Computed values

| crystal | space group | case | theory | remark | surface semilocal IP [eV] | surface electron affinity (semilocal DFT) [eV] |
|---|---|---|---|---|---|---|
| hexagonal Ga$_4$GeC$_4$ | P6$_3$mc | (10$\bar{1}$0) slab | r²SCAN+rVV10 | - | 4.28 | 3.31 |
| As2S3 | P21/c | (010) surface, against: water | r²SCAN+rVV10 | - | 5.80 | 3.90 |
| monoclinic KAg$_2$VO$_4$ | C2/c | (10$\bar{1}$) slab, against: CdTe | r²SCAN+rVV10 | about 1.1 eV more on a face of like energy | 4.08 | 2.07 |
| Ca2BeGeSiO7 | P21 | (10-1) surface | r²SCAN+rVV10 | about 0.7 eV more on a face of like energy | 6.99 | 1.99 |
| trigonal CsMg$_4$SbTe$_3$ | P$\bar{3}$m1 | (0001) slab | r²SCAN+rVV10 | about 2.4 eV more on a face of like energy | 1.29 | -0.21 |